Simulation summary

crystal & symmetry & method & result \\
\hline
Y$_3$Ca$_2$S$_6$ & C2/m, No. 12 & r2SCAN & formation energy relative to the convex hull 4 meV per atom; cohesive energy 5.52 eV/atom; D(E$_F$) 0.24 per eV per atom; bare electronic specific heat coefficient γ 6.2 mJ/(mol K²); ρ$_{calc}$ 3.40 g/cm³ \\
Ag$_4$HfSc$_5$ & P4/mmm, No. 123 & r2SCAN & formation energy relative to the convex hull 27 meV per atom; cohesive energy 3.99 eV/atom; D(E$_F$) 0.78 per eV per atom; bare electronic specific heat coefficient γ 18.4 mJ/(mol K²); ρ$_{calc}$ 6.74 g/cm³; heat of formation with spin-orbit effects included -0.195 eV/atom \\